First-principles data

C17H18O3 in P-1 was studied in r²SCAN+rVV10, where its mean Bader basin volume (C) equals 9.5 Å³, its mean Bader basin volume (H) equals 6.5 Å³ and its mean Bader basin volume (O) equals 15.5 Å³. Within r²SCAN, YbRhSn in P-62m is found to have a mean Bader basin volume (Yb) of 15.7 Å³, a mean Bader basin volume (Rh) of 23.7 Å³ and a mean Bader basin volume (Sn) of 22.9 Å³. YTa2N4 in Cmcm was studied in r²SCAN, where its mean Bader basin volume (Y) equals 12.0 Å³, its mean Bader basin volume (Ta) equals 10.1 Å³ and its mean Bader basin volume (N) equals 12.4 Å³. Ag3SiS4 in I-42m was studied in r²SCAN, where its mean Bader basin volume (Ag) equals 21.4 Å³, its mean Bader basin volume (Si) equals 5.8 Å³ and its mean Bader basin volume (S) equals 25.9 Å³. Y2ZnS in Cmcm was studied in r²SCAN, where its mean Bader basin volume (Y) equals 17.0 Å³, its mean Bader basin volume (Zn) equals 27.6 Å³ and its mean Bader basin volume (S) equals 27.8 Å³. AgAuZn in P6_3/mmc was studied in r²SCAN, where its mean Bader basin volume (Ag) equals 16.3 Å³, its mean Bader basin volume (Au) equals 20.8 Å³ and its mean Bader basin volume (Zn) equals 12.0 Å³. Within r²SCAN, Sc9In2Ga in P4/mmm is found to have a mean Bader basin volume (Sc) of 16.9 Å³, a mean Bader basin volume (In) of 39.9 Å³ and a mean Bader basin volume (Ga) of 35.7 Å³. Within r²SCAN, K2Mg[B6O7(OH)6]2·4H2O in P-1 is found to have a mean Bader basin volume (K) of 21.0 Å³, a mean Bader basin volume (Mg) of 4.7 Å³, a mean Bader basin volume (H) of 1.7 Å³, a mean Bader basin volume (B) of 1.4 Å³ and a mean Bader basin volume (O) of 16.2 Å³. RbSb in P212121 was studied in r²SCAN+rVV10, where its mean Bader basin volume (Rb) equals 31.9 Å³ and its mean Bader basin volume (Sb) equals 51.5 Å³. LaSc2Fe in P4/mmm was studied in r²SCAN, where its mean Bader basin volume (La) equals 36.1 Å³, its mean Bader basin volume (Sc) equals 15.3 Å³ and its mean Bader basin volume (Fe) equals 27.9 Å³. Within r²SCAN+rVV10, La2YMgN in P4/mmm is found to have a mean Bader basin volume (La) of 28.7 Å³, a mean Bader basin volume (Y) of 23.1 Å³, a mean Bader basin volume (Mg) of 33.7 Å³ and a mean Bader basin volume (N) of 16.1 Å³. CsXeF7 in P2_13 was studied in r²SCAN, where its mean Bader basin volume (Cs) equals 36.0 Å³, its mean Bader basin volume (Xe) equals 11.1 Å³ and its mean Bader basin volume (F) equals 15.3 Å³. Within r²SCAN, Na3Sc2RhO6 in C2/m is found to have a mean Bader basin volume (Na) of 7.7 Å³, a mean Bader basin volume (Sc) of 8.2 Å³, a mean Bader basin volume (Rh) of 12.7 Å³ and a mean Bader basin volume (O) of 13.8 Å³. Within r²SCAN, VGe2 in P6_222 is found to have a mean Bader basin volume (V) of 10.7 Å³ and a mean Bader basin volume (Ge) of 16.3 Å³. LaNb6Sn6 in P6/mmm was studied in r²SCAN, where its mean Bader basin volume (La) equals 21.9 Å³, its mean Bader basin volume (Nb) equals 17.9 Å³ and its mean Bader basin volume (Sn) equals 25.7 Å³. Within r²SCAN, YPd4Sn in Pbam is found to have a mean Bader basin volume (Y) of 15.3 Å³, a mean Bader basin volume (Pd) of 19.2 Å³ and a mean Bader basin volume (Sn) of 18.5 Å³. La2Rh4AlSi3 in P-4m2 was studied in r²SCAN, where its mean Bader basin volume (La) equals 20.1 Å³, its mean Bader basin volume (Rh) equals 21.6 Å³, its mean Bader basin volume (Al) equals 7.7 Å³ and its mean Bader basin volume (Si) equals 14.5 Å³. WO2(SeO3) in Cc was studied in r²SCAN, where its mean Bader basin volume (W) equals 9.1 Å³, its mean Bader basin volume (Se) equals 13.7 Å³ and its mean Bader basin volume (O) equals 15.0 Å³. Within r²SCAN, Zr8FeRh3 in C222 is found to have a mean Bader basin volume (Zr) of 18.3 Å³, a mean Bader basin volume (Fe) of 20.1 Å³ and a mean Bader basin volume (Rh) of 23.4 Å³. NbRu2Zn in P4/mmm was studied in r²SCAN, where its mean Bader basin volume (Nb) equals 12.3 Å³, its mean Bader basin volume (Ru) equals 17.2 Å³ and its mean Bader basin volume (Zn) equals 11.4 Å³. TiTa2Te4 in C2/m was studied in r²SCAN, where its mean Bader basin volume (Ti) equals 12.7 Å³, its mean Bader basin volume (Ta) equals 16.4 Å³ and its mean Bader basin volume (Te) equals 31.4 Å³. Within r²SCAN+U, Bi2MnFeO6 in P1 is found to have a mean Bader basin volume (Bi) of 17.9 Å³, a mean Bader basin volume (Mn) of 8.0 Å³, a mean Bader basin volume (Fe) of 7.7 Å³ and a mean Bader basin volume (O) of 12.4 Å³. Y2AsSe in R-3m was studied in r²SCAN, where its mean Bader basin volume (Y) equals 15.9 Å³, its mean Bader basin volume (As) equals 33.1 Å³ and its mean Bader basin volume (Se) equals 32.7 Å³. Within r²SCAN, Sc4Pd2Ga in R-3m is found to have a mean Bader basin volume (Sc) of 12.8 Å³, a mean Bader basin volume (Pd) of 32.7 Å³ and a mean Bader basin volume (Ga) of 22.8 Å³. Mn3Pd4Ag in Pmmm was studied in r²SCAN, where its mean Bader basin volume (Mn) equals 11.5 Å³, its mean Bader basin volume (Pd) equals 17.6 Å³ and its mean Bader basin volume (Ag) equals 15.8 Å³. Within r²SCAN+U+rVV10, NH4Co(HCO2)Cl2 in C2/c is found to have a mean Bader basin volume (N) of 15.9 Å³, a mean Bader basin volume (H) of 3.3 Å³, a mean Bader basin volume (Co) of 9.9 Å³, a mean Bader basin volume (C) of 6.7 Å³, a mean Bader basin volume (O) of 15.4 Å³ and a mean Bader basin volume (Cl) of 29.0 Å³. Within r²SCAN, Rb3RuOF5 in I4mm is found to have a mean Bader basin volume (Rb) of 26.7 Å³, a mean Bader basin volume (Ru) of 11.0 Å³, a mean Bader basin volume (O) of 17.9 Å³ and a mean Bader basin volume (F) of 16.5 Å³. Within r²SCAN+rVV10, USeBr in P-1 is found to have a mean Bader basin volume (U) of 22.8 Å³, a mean Bader basin volume (Se) of 33.4 Å³ and a mean Bader basin volume (Br) of 34.8 Å³. Within r²SCAN+rVV10, C12H14BrCuN2 in P-1 is found to have a mean Bader basin volume (N) of 12.2 Å³, a mean Bader basin volume (H) of 6.3 Å³, a mean Bader basin volume (Cu) of 15.9 Å³, a mean Bader basin volume (C) of 10.3 Å³ and a mean Bader basin volume (Br) of 38.9 Å³. Within r²SCAN, TiNi2ZnAl4 in I4/mmm is found to have a mean Bader basin volume (Ti) of 11.8 Å³, a mean Bader basin volume (Ni) of 19.8 Å³, a mean Bader basin volume (Zn) of 17.6 Å³ and a mean Bader basin volume (Al) of 9.8 Å³. Mn2Al in I4/mmm was studied in r²SCAN, where its mean Bader basin volume (Mn) equals 14.5 Å³ and its mean Bader basin volume (Al) equals 11.6 Å³. Within r²SCAN, Sc5Pd6Al in Immm is found to have a mean Bader basin volume (Sc) of 10.6 Å³, a mean Bader basin volume (Pd) of 23.8 Å³ and a mean Bader basin volume (Al) of 10.7 Å³.